DFT results

formula, symmetry, theory, 5p-projected local density of states at the Fermi level per eV per tellurium atom
Cu₂GaSnTe₄, "I-42m, no. 121", r2SCAN+rVV10, 0.37